First-principles data

crystal; symmetry; method; result
C15b MgCu4Sn; -; DFT (PBEsol); cell volume V (24 atoms) 339.1 Å³
VTaNbC3; I4mm; LAK; "volume of the conventional unit cell 130.5 Å³; number of formula units Z 2"
BaV3S6; P-1; DFT (r2SCAN); "volume of the unit cell 231.8 Å³; number of atoms in the cell 10"
CrMoN4; P-6m2; DFT (r2SCAN); "conventional cell volume 52.26 Å³; number of atoms in the cell 6"
alpha-quartz SiO2; P3121; DFT (r2SCAN); "unit cell volume 113.9 Å³; number of atoms in the cell 9; volume per atom 12.65 Å³"
Pt6GaSb; Fm-3m; SG4; "unit cell volume 494.7 Å³; number of formula units Z 4"
ScCu3In2O6; C2/m; DFT (PBEsol); "volume of the unit cell 320.5 Å³; number of formula units Z 2"
CaIrGaSn; Cmc2_1; PET-OMAD-S (machine-learned potential); unit cell volume (Z = 4) 321.7 Å³
ZnCd3As4P4; P1; DFT (PBEsol); "cell volume 264.9 Å³; number of atoms in the cell 12"
LaYPt4Ge4; P4mm; DFT (r2SCAN); unit cell volume (Z = 1) 189.6 Å³
Sr2Mg3Ga; R-3m; hybrid DFT (HSE06); "volume of the conventional unit cell (hexagonal axes) 522.6 Å³; number of atoms in the cell 18"
Zr5Pb2B8; P3m1; DFT (r2SCAN); "unit cell volume 198.8 Å³; number of atoms in the cell 15"
BaSrPb2O6; Imm2; DFT (LDA); "unit cell volume 303.6 Å³; number of formula units Z 2"
γII-lithium iron silicate; -; r2SCAN+U; volume of the conventional unit cell (Z = 4) 335.4 Å³
Fe3NiSi2; Amm2; PET-OMat-S (machine-learned potential); "volume of the unit cell 132.4 Å³; number of atoms in the cell 12; volume per atom 11.03 Å³"
Sc2TiO5; Cmc2_1; hybrid DFT (HSE06); "cell volume V 397.1 Å³; number of atoms in the cell 32"
SrScGa2; Amm2; WC; "volume of the unit cell 195.7 Å³; number of atoms in the cell 8; volume per atom 24.46 Å³"
Er5Ge3N; P6_3/mcm; DFT (r2SCAN); cell volume V (Z = 2) 374.8 Å³
NaCm2F8; C2/m; DFT (r2SCAN); unit cell volume (22 atoms) 303.6 Å³
LaPd3Ga2; P6/mmm; DFT (r2SCAN); unit cell volume (Z = 1) 109.7 Å³
λ-samarium borate; -; hybrid DFT (HSE06); unit cell volume (20 atoms) 226.2 Å³
MnCuSn; Pnma; DFT (r2SCAN); "conventional cell volume 198.5 Å³; number of atoms in the cell 12"
HfTi2CN2; I4mm; MACE-MPA-0 (machine-learned potential); cell volume V (Z = 2) 127.1 Å³
AlIn2P2As; Cm; PBE+D3; unit cell volume (Z = 4) 600.1 Å³